First-principles data

monoclinic Ti₅Fe (C2/m, No. 12)
functional: SevenNet-l3i5 (machine-learned potential)
cell volume: 189.3 Å³
number of atoms in the cell: 12

C14 HfAl₂
functional: LDA
cell volume: 197.5 Å³
number of formula units Z: 4

r-BS (R3̄m, No. 166)
functional: r²SCAN
unit cell volume (hexagonal axes): 173.8 Å³
number of formula units Z: 6
volume per atom: 14.48 Å³

cubic TlSe (Fm3̄m, No. 225)
functional: r2SCAN+rVV10
conventional cell volume (Z = 4): 212.7 Å³

Sr2HfPbO6 (C2/m)
functional: r²SCAN
unit cell volume: 283.3 Å³
number of formula units Z: 2

Cs2CuP (Cmcm)
functional: r2SCAN+rVV10
unit-cell volume: 509.4 Å³
number of formula units Z: 4
volume per atom: 31.84 Å³

Nb2CN (I-42m)
functional: r²SCAN
volume of the unit cell (Z = 8): 352.0 Å³

orthorhombic Fe₃Co₂Pt₄Ni (Pmm2, No. 25)
functional: MACE-MPA-0 (machine-learned potential)
cell volume (10 atoms): 134.0 Å³

MgZrPtAg (F-43m)
functional: r²SCAN
unit-cell volume (16 atoms): 287.7 Å³

hexagonal AuGaO₂ (P6₃/mmc, No. 194)
functional: PBEsol
cell volume: 95.85 Å³
number of formula units Z: 2

monoclinic Rb₂W₄O₁₃ (P2, No. 3)
functional: r²SCAN
unit cell volume (Z = 1): 294.3 Å³

rhombohedral NaLi₂BiBr₆ (R3, No. 146)
functional: r²SCAN
volume of the unit cell (hexagonal axes): 847.4 Å³
number of atoms in the cell: 30

orthorhombic GeSi₅ (Imm2, No. 44)
functional: GFN1-xTB (tight binding)
unit cell volume (Z = 2): 268.5 Å³

trigonal RbKCd₂As₂ (P3̄m1, No. 164)
functional: HSE06
cell volume V: 189.4 Å³
number of formula units Z: 1

Mg2UN2 (P-3m1)
functional: r²SCAN
volume of the unit cell (5 atoms): 65.60 Å³

rhombohedral Ru₂Co₃Ni₂ (R3m, No. 160)
functional: PBEsol
unit cell volume (hexagonal axes): 239.3 Å³
number of formula units Z: 3

cubic ThCu₄Zn (F4̄3m, No. 216)
functional: r²SCAN
conventional cell volume: 369.4 Å³
number of formula units Z: 4

ScGe2SbS5 (P3m1)
functional: rev-vdW-DF2
unit cell volume: 192.2 Å³
number of formula units Z: 1

trigonal RbTlZn₂As₂ (P3̄m1, No. 164)
functional: PBEsol
cell volume (Z = 1): 156.2 Å³

WCrO3F2 (P21/m)
functional: PBE+U
unit-cell volume: 198.8 Å³
number of formula units Z: 2

cubic double perovskite Ba₂FeMoO₆
functional: r²SCAN
conventional cell volume: 524.8 Å³
number of atoms in the cell: 40

monoclinic ErYO₂(SeO₄) (C2/c, No. 15)
functional: r2SCAN+rVV10
conventional cell volume: 893.5 Å³
number of atoms in the cell: 72

SnZrNb2O8 (Pmm2)
functional: PBEsol
cell volume (Z = 1): 131.2 Å³

cubic MnF₃ (Pm3̄m, No. 221)
functional: r2SCAN+rVV10
conventional cell volume: 55.58 Å³
number of formula units Z: 1

tetragonal RbMgSb (P4/nmm, No. 129)
functional: LDA
unit cell volume (6 atoms): 189.8 Å³

trigonal BaThI₆ (P3̄1c, No. 163)
functional: r2SCAN+rVV10
unit-cell volume (16 atoms): 810.2 Å³

monoclinic InGaAlB₂Sb₅ (Cm, No. 8)
functional: r²SCAN
volume of the conventional unit cell (Z = 2): 507.8 Å³

tetragonal Hf₄CoGa (P4/mcc, No. 124)
functional: r²SCAN
cell volume V (12 atoms): 225.5 Å³
volume per atom: 18.79 Å³

tetragonal InGa₂Bi₃ (I4̄m2, No. 119)
functional: PET-OMAD-S (machine-learned potential)
conventional cell volume (Z = 2): 404.3 Å³

MgIr2Al3 (P4/mmm)
functional: r²SCAN
cell volume V (6 atoms): 92.70 Å³
volume per atom: 15.45 Å³

orthorhombic Ag₅NiSn₂ (Pmm2, No. 25)
functional: SevenNet-l3i5 (machine-learned potential)
cell volume V (8 atoms): 146.5 Å³
volume per atom: 18.32 Å³

Zn3Al2S6 (C2)
functional: HSE06
unit cell volume (22 atoms): 454.3 Å³